formula; space group; method; electronic density of states at the Fermi level N(EF) [per eV per atom]
Cu2InF8; C2/m; r2SCAN; 0.092